Simulation summary

Q: What does r2SCAN + SOC give for Ni5Rh2Cu2 (C2/m)?
A: The orbital moment μ_L of Cu for b-axis magnetisation is 0.002 μB.

Q: What does r2SCAN + SOC give for tetragonal Hf2Co2Ga (P4/mbm)?
A: The orbital moment per Co atom (M ∥ c) is 0.061 μB and the orbital contribution to the Co magnetic moment with spins oriented along the a axis is 0.067 μB.

Q: What does r2SCAN + SOC give for tetragonal HfZrCo2 (P4/mmm)?
A: The orbital moment per Zr atom (M ∥ c) is -0.006 μB and the orbital moment per Co atom (M ∥ c) is 0.058 μB.

Q: What does r2SCAN + SOC give for tetragonal ScNiRh4In2 (P4/mmm)?
A: The orbital moment per Ni atom (M ∥ c) is 0.073 μB and the orbital contribution to the Ni magnetic moment with spins oriented along the a axis is 0.095 μB.

Q: What does r2SCAN + SOC give for CrVO2Br2 (Pmm2)?
A: The orbital contribution to the Cr magnetic moment with spins oriented along the a axis is -0.014 μB, the orbital contribution to the V magnetic moment with spins oriented along the a axis is -0.033 μB, the orbital moment μ_L of Cr for b-axis magnetisation is -0.013 μB and the orbital moment μ_L of V for b-axis magnetisation is -0.027 μB.

Q: What does r2SCAN + SOC give for cubic TiFeNiGa (F-43m)?
A: The orbital moment per Ni atom (M ∥ c) is 0.018 μB and the orbital contribution to the Ni magnetic moment with spins oriented along the a axis is 0.011 μB.

Task: estimate the r2SCAN + SOC result for orthorhombic NbMnP2 (Pnma).
Answer: orbital moment μ_L of Nb for b-axis magnetisation -0.005 μB

Q: What does r2SCAN + SOC give for VCoPt (Cmcm)?
A: The orbital moment μ_L of Co for b-axis magnetisation is 0.075 μB and the orbital moment per V atom (M ∥ c) is -0.012 μB.

Q: What does r2SCAN + SOC give for orthorhombic YNi4Rh (Cmmm)?
A: The orbital moment per Y atom (M ∥ c) is -0.003 μB.

Q: What does r2SCAN + SOC give for tetragonal WNi6Rh (I4/mmm)?
A: The orbital moment per Rh atom (M ∥ c) is -0.002 μB and the orbital contribution to the Rh magnetic moment with spins oriented along the a axis is 0.003 μB.

Q: What does r2SCAN + SOC give for MnCu3 (Pm-3m)?
A: The orbital moment per Cu atom (M ∥ c) is 0.006 μB and the orbital contribution to the Cu magnetic moment with spins oriented along the a axis is 0.007 μB.

Task: estimate the r2SCAN + SOC result for LaFe2GeN (Cmcm).
Answer: orbital moment μ_L of Fe for b-axis magnetisation 0.064 μB and orbital contribution to the Fe magnetic moment with spins oriented along the a axis 0.042 μB

Q: What does r2SCAN + SOC give for monoclinic Li3MnPtO6 (C2)?
A: The orbital magnetic moment of manganese with spins along [−0.83 0 1] is -0.027 μB, the orbital magnetic moment of platinum with spins along [−0.83 0 1] is 0.217 μB, the orbital magnetic moment of manganese with spins along [1 0 0.89] is -0.024 μB and the orbital magnetic moment of platinum with spins along [1 0 0.89] is 0.006 μB.

Task: estimate the r2SCAN + SOC result for orthorhombic Y3Fe2Ge3 (Cmcm).
Answer: orbital moment μ_L of Fe for b-axis magnetisation 0.065 μB and orbital moment per Fe atom (M ∥ c) 0.064 μB

Task: estimate the r2SCAN + SOC result for rhombohedral YCo2NiGa4 (R-3m).
Answer: orbital contribution to the Y magnetic moment with spins oriented along the a axis 0.000 μB and orbital contribution to the Co magnetic moment with spins oriented along the a axis 0.064 μB

Q: What does r2SCAN + SOC give for tetragonal Y2NbMnSi2 (P-4m2)?
A: The orbital moment per Nb atom (M ∥ c) is -0.017 μB and the orbital contribution to the Nb magnetic moment with spins oriented along the a axis is -0.006 μB.

Task: estimate the r2SCAN + SOC result for tetragonal TiV2Mn3 (P4/mmm).
Answer: orbital moment per Ti atom (M ∥ c) -0.011 μB, orbital moment per V atom (M ∥ c) -0.022 μB and orbital contribution to the V magnetic moment with spins oriented along the a axis -0.023 μB

Q: What does r2SCAN + SOC give for monoclinic CoMn2Se4 (C2/m)?
A: The orbital moment μ_L of Co for b-axis magnetisation is 0.051 μB.

Task: estimate the r2SCAN + SOC result for W6Co6C (Fd-3m).
Answer: orbital contribution to the W magnetic moment with spins oriented along the a axis -0.010 μB

Task: estimate the r2SCAN + SOC result for orthorhombic V2MoRh (Cmcm).
Answer: orbital moment μ_L of V for b-axis magnetisation -0.004 μB, orbital moment μ_L of Rh for b-axis magnetisation -0.006 μB, orbital contribution to the V magnetic moment with spins oriented along the a axis -0.002 μB and orbital contribution to the Rh magnetic moment with spins oriented along the a axis 0.000 μB

Q: What does r2SCAN + SOC give for tetragonal CoRh6Ir (P4/mmm)?
A: The orbital moment per Co atom (M ∥ c) is 0.055 μB.

Q: What does r2SCAN + SOC give for cubic CuMnCr4S8 (F-43m)?
A: The orbital contribution to the Cu magnetic moment with spins oriented along the a axis is 0.018 μB and the orbital contribution to the Cr magnetic moment with spins oriented along the a axis is -0.019 μB.

Task: estimate the r2SCAN + SOC result for tetragonal LaCoRh2B (P4/mmm).
Answer: orbital moment per La atom (M ∥ c) -0.003 μB, orbital moment per Co atom (M ∥ c) 0.078 μB, orbital moment per B atom (M ∥ c) 0.002 μB, orbital contribution to the La magnetic moment with spins oriented along the a axis -0.002 μB and orbital contribution to the Co magnetic moment with spins oriented along the a axis 0.034 μB

Task: estimate the r2SCAN + SOC result for tetragonal ZrCoPt2 (I4/mmm).
Answer: orbital moment per Zr atom (M ∥ c) -0.003 μB, orbital moment per Co atom (M ∥ c) 0.069 μB, orbital contribution to the Co magnetic moment with spins oriented along the a axis 0.066 μB and orbital contribution to the Pt magnetic moment with spins oriented along the a axis 0.025 μB

Task: estimate the r2SCAN + SOC result for monoclinic LaCoAsO6 (C2).
Answer: orbital magnetic moment of cobalt with spins along [1 0 −0.69] 0.005 μB and orbital moment μ_L of Co for b-axis magnetisation 0.037 μB

Q: What does r2SCAN + SOC give for monoclinic ZrTi2Se4 (C2/m)?
A: The orbital moment μ_L of Zr for b-axis magnetisation is -0.007 μB and the orbital moment μ_L of Ti for b-axis magnetisation is -0.019 μB.

Task: estimate the r2SCAN + SOC result for hexagonal VMoS4 (P-6m2).
Answer: orbital moment per V atom (M ∥ c) -0.006 μB and orbital contribution to the V magnetic moment with spins oriented along the a axis -0.004 μB

Task: estimate the r2SCAN + SOC result for orthorhombic Ga2CrSbO8 (Cmmm).
Answer: orbital moment μ_L of Cr for b-axis magnetisation -0.013 μB and orbital moment per Cr atom (M ∥ c) -0.016 μB

Task: estimate the r2SCAN + SOC result for tetragonal Au2MnSn (P4/mmm).
Answer: orbital moment per Au atom (M ∥ c) 0.017 μB and orbital contribution to the Au magnetic moment with spins oriented along the a axis 0.016 μB

Task: estimate the r2SCAN + SOC result for tetragonal V2Ru5SiB2 (P4/mbm).
Answer: orbital moment per V atom (M ∥ c) -0.010 μB and orbital contribution to the V magnetic moment with spins oriented along the a axis -0.006 μB

Q: What does r2SCAN + SOC give for orthorhombic Ni14IrCu (Amm2)?
A: The orbital moment μ_L of Cu for b-axis magnetisation is 0.006 μB.

Q: What does r2SCAN + SOC give for VMnRu2 (P4/mmm)?
A: The orbital moment per Ru atom (M ∥ c) is -0.002 μB and the Ru orbital moment for magnetization along [110] is -0.003 μB.